Calculated properties

At the rev-vdW-DF2 level, YTi2N3 (P-3m1) shows a unit cell volume of 65.34 Å³ and a number of formula units Z of 1.
At the DFT (r2SCAN) level, orthorhombic Nb-V-Al compound Nb6VAl (Cmmm) shows a unit cell volume of 274.6 Å³ and a number of formula units Z of 2.
At the PET-OMAD-S+D3(BJ) (machine-learned potential) level, tetragonal magnesium cadmium telluride (MgCdTe2) (P-4m2) shows a unit cell volume of 260.1 Å³ and a number of formula units Z of 2.
At the rVV10 level, monoclinic SbTeCl (C2/m) shows a unit cell volume of 380.3 Å³ and a number of formula units Z of 4.
According to DFT (r2SCAN), monoclinic CoPS (cobalt phosphosulfide) (P21/c) has a unit cell volume of 161.0 Å³ and a number of formula units Z of 4.
At the DFT (r2SCAN) level, orthorhombic silver gallium telluride (Ag3Ga2Te5) (Imm2) shows a unit cell volume (20 atoms) of 614.0 Å³ and a volume per atom of 30.70 Å³.
At the DFT (r2SCAN) level, CuAuNiSn2 (P3m1) shows a unit cell volume of 87.94 Å³ and a number of formula units Z of 1.
At the DFT-PBEsol level, HfRuSi (Pnma) shows a unit cell volume of 185.8 Å³ and a number of atoms in the cell of 12.
At the DFT (r2SCAN) level, trigonal Hf2S (dihafnium sulfide) (P-3m1) shows a unit cell volume (3 atoms) of 57.91 Å³.
At the rVV10 level, C2HgN2Te2 (P21/c) shows a unit cell volume of 361.8 Å³, a number of atoms in the cell of 14 and a volume per atom of 25.84 Å³.
According to DFT (r2SCAN), tetragonal barium lanthanum iridium oxide (Ba2LaIrO6) (P42/m) has a unit cell volume of 315.2 Å³ and a number of formula units Z of 2.
According to PBE+U, Gd3Co6Ge2 (Im-3m) has a unit cell volume of 699.2 Å³ and a number of formula units Z of 4.